NbMnFeAl (space group F-43m) | r2SCAN | magnetic moment: 1.25 μB per atom
Ac$_2$MgZrTe$_6$ (space group P2$_1$/c, monoclinic), (10$\bar{1}$) face, slab: large | the study of adsorption in HSE06+D4 (starting from r2SCAN+rVV10's structures) | CO adsorption energy (HSE06+D4): -0.57 eV
LaYGa2Al2 (space group P-3m1) | r2SCAN | ε$_2$^inter(3 eV): 15 | ε$_2$^inter(5 eV): 9.8
NaTl$_3$Nb$_4$O$_9$(PO$_4$)$_2$ (space group Ama2, orthorhombic) | r2SCAN | d$_{NN}$(P–O): 1.51 Å | d$_{NN}$(Nb–O): 1.87 Å | d$_{NN}$(Na–O): 2.42 Å | d$_{NN}$(Tl–O): 2.67 Å
trigonal AlPO$_4$(0001) on top of trigonal SrGeTeO$_6$(0001) | r2SCAN+rVV10 | work of interfacial separation: 2.14 J m⁻² | minimum atom–atom distance between film and substrate: 1.90 Å | interface dipole: 6.74 eV
Zn$_2$CrO$_4$ (space group Imma, orthorhombic) | r2SCAN+U | magnetic moment: 0.29 μB per atom
KNa$_3$F$_4$ (space group Cmmm, orthorhombic) | r2SCAN | avg. Bader charge (K): 0.85 e | avg. Bader charge (Na): 0.90 e | avg. Bader charge (F): -0.88 e
Y$_2$Pd$_3$CuSn$_4$ (space group P$\bar{4}$m2, tetragonal) | r2SCAN | maximum ρλ over the transport axes: 17.2 ×10⁻¹⁶ Ω m²
MnRhB (space group Pnma, orthorhombic) | r2SCAN | max. atomic moment: 3.63 μ_B | volume magnetization μ$_{0M}$: 0.00 T | absolute DOS spin polarization at E$_F$: 0.00 % | FM stabilisation energy against the most favourable competing order: -144 meV per magnetic atom
Zr$_5$PtZn$_4$ (space group P4/mmm, tetragonal) | r2SCAN | d$_{NN}$(Zr–Pt): 2.87 Å | d$_{NN}$(Zr–Zn): 2.87 Å
SrNiSn$_3$ (space group I4mm, tetragonal) | r2SCAN | temperature coefficient of resistance (TCR) at 300 K: 0.35 % per K | electrical resistivity at 77 K: 4.1 μΩ cm | 8 nm wire resistivity at 300 K along the best of three axes: 40 μΩ cm | current-weighted electron mean free path at 300 K: 10 nm | Drude relaxation time at 300 K: 13 fs | electronic part of the thermal conductivity at 300 K derived from the electrical resistivity via the W–F law: 35 W/(m K)
Ce$_2$Ac$_3$UN$_6$ (space group C2/m, monoclinic) | r2SCAN | number of 5d electrons per cerium atom in filled states: 1.6 | mean energy of the filled cerium 5d states measured from the Fermi level: -2.87 eV | number of 4f electrons per cerium atom in filled states: 1.0 | mean energy of the filled cerium 4f states measured from the Fermi level: -0.94 eV | number of 6d electrons per actinium atom in filled states: 1.5 | mean energy of the filled actinium 6d states measured from the Fermi level: -2.31 eV
2H-moly disulfide, (V$_{\mathrm{Mo}}$–N$_{\mathrm{S}}$) defect complex | HSE06 (remark: N_S–v_Mo(-1) can rearrange into a lower defect; the host may rearrange around N_S–v_Mo(-2); N_S–v_Mo can rearrange into a lower defect) | transition level ε(-/2-) measured from the VBM: 0.73 eV | transition level ε(-/2-) measured down from the CBM: 0.71 eV
CsCuHg$_5$As$_4$Se$_{12}$ (space group I$\bar{4}$, tetragonal) | r2SCAN+rVV10 | bulk modulus B$_0$: 30 GPa
Ca$_2$BiSb (space group R3m, rhombohedral) | r2SCAN+rVV10 | optical dielectric constant (real part, 633 nm): 16 | Im(ε) at 633 nm: 11
C$_8$H$_{20}$Br$_2$CoO$_6$ (space group P$\bar{1}$, triclinic) | r2SCAN+rVV10 | 44 component of the elastic stiffness tensor in Voigt notation: 7.9 GPa | 55 component of the elastic stiffness tensor in Voigt notation: 9.1 GPa | 66 component of the elastic stiffness tensor in Voigt notation: 15.2 GPa | 14 component of the elastic stiffness tensor in Voigt notation: -1.5 GPa | 15 component of the elastic stiffness tensor in Voigt notation: 1.7 GPa | 16 component of the elastic stiffness tensor in Voigt notation: 9.4 GPa
La7SiBi2N2 (space group I4/mmm) | r2SCAN+rVV10 | number of 6s electrons per bismuth atom in filled states: 1.6 | mean energy of the filled bismuth 6s states measured from the Fermi level: -10.98 eV | number of 6p electrons per bismuth atom in filled states: 3.8 | mean energy of the filled bismuth 6p states measured from the Fermi level: -2.53 eV | number of 2p electrons per nitrogen atom in filled states: 3.8 | mean energy of the filled nitrogen 2p states measured from the Fermi level: -3.44 eV
SrAu$_2$P$_4$ (space group Fddd, orthorhombic) | r2SCAN | elastic shear modulus: 14.8 GPa | modulus of elasticity: 40.3 GPa | transverse contraction ratio: 0.36 | density ρ: 6.44 g/cm³ | bulk modulus B: 40.5 GPa | universal anisotropy index (5G_V/G$_R$ + K$_V$/K$_R$ − 6): 5.4
BaAc$_2$H$_8$ (space group Immm, orthorhombic) | r2SCAN | formation energy relative to the convex hull: 0.0 meV/atom | cohesive energy of the solid: 3.19 eV per atom | density ρ: 6.31 g/cm³ | formation energy with SOC: -0.666 eV per atom
Mg$_3$In$_2$F$_8$ (space group C2/m, monoclinic) | r2SCAN+rVV10 | B/G: 2.72 | longitudinal speed of sound: 3.07 km s⁻¹ | transverse wave speed c$_T$: 1.53 km s⁻¹ | average speed of sound: 1.71 km s⁻¹ | Debye temperature T$_D$: 202 K | κ$_{min}$: 0.53 W/(m K)
HfTiCo2Bi2 (space group Pm) | r2SCAN | mean atomic volume: 18.7 Å^3/atom
PrCoSb2 (space group P4/nmm) | r2SCAN | bulk modulus B$_0$: 73 GPa
rhombohedral KTbS$_2$(0001) on cubic CaF$_2$(111) | r2SCAN+rVV10 with HSE06 band edges (remark: 4f levels left out) | barrier height for holes going from the film to the substrate: 7.34 eV | barrier height for electrons going from the substrate to the film: 0.99 eV
Ba$_4$Pd$_2$Zn (space group Cm, monoclinic) | r2SCAN | mean Bader basin volume V$_{Bader}$ of Ba: 36.4 Å^3 | mean Bader basin volume V$_{Bader}$ of Pd: 38.1 Å^3 | mean Bader basin volume V$_{Bader}$ of Zn: 41.0 Å^3
Ca$_2$ScSe$_3$ (space group Immm, orthorhombic) | HSE06 | lowest zone-center optical phonon frequency (negative if imaginary): 106.8 1/cm
vanadium(IV) oxide(M1) (space group P2$_1$/c, monoclinic) | r2SCAN | density ρ: 4.72 g/cm³ | energy relative to the most stable decomposition products: 15 meV/atom | cohesive energy of the solid: 6.07 eV per atom; vs measured: density = 4.65 g/cm³, cohesive energy = 5.96 eV per atom (heats of formation)
Zn$_4$TeSe$_3$ (space group R3m, rhombohedral) | r2SCAN+rVV10 | 11 component of the elastic stiffness tensor in Voigt notation: 108 GPa | 12 component of the elastic stiffness tensor in Voigt notation: 43.3 GPa | 13 component of the elastic stiffness tensor in Voigt notation: 37.0 GPa | 33 component of the elastic stiffness tensor in Voigt notation: 116 GPa | 44 component of the elastic stiffness tensor in Voigt notation: 24.5 GPa | 14 component of the elastic stiffness tensor in Voigt notation: 10.1 GPa
Y2RhAgGa4 (space group Amm2) | r2SCAN | colour parameter L*: 76 | colour parameter a*: 3 | b* (CIELAB color): 4 | chroma in the CIE L*a*b* colour space: 5
B-ditantalum pentoxide, Al$_{\mathrm{i}}$ defect | HSE06 | transition level ε(3+/2+) measured from the VBM: 4.17 eV | transition level ε(3+/2+) measured down from the CBM: 0.54 eV
SrYb(CN$_2$)Br$_2$ (space group Cm, monoclinic) | r2SCAN | electron effective mass m$_n$* (density of states): 0.45 m₀ | electron effective density of states (Nc) at 300 K: 7.6e+18 cm^-3 | energy offset of the second conduction band from the first: 0.52 eV | DOS effective mass m*$_{DOS}$ (holes): 44 m₀ | N$_v$ at 300 K: 7.3e+21 cm^-3 | energy offset between the first and second valence bands: 0.00 eV
Ba$_4$CaCu$_2$Cr$_4$F$_{28}$ (space group C2, monoclinic) | r2SCAN+U | bulk modulus B$_0$: 49 GPa
Ba$_4$InNbO$_8$ (space group Cmmm, orthorhombic), p-type conduction | HSE06+SOC | thermopower at 300 K for a doping level of 1e+18 cm⁻³: 595 μV K⁻¹ | thermopower at 300 K for a doping level of 1e+19 cm⁻³: 399 μV K⁻¹ | thermopower at 300 K for a doping level of 1e+20 cm⁻³: 222 μV K⁻¹ | thermopower at 300 K for a doping level of 1e+21 cm⁻³: 126 μV K⁻¹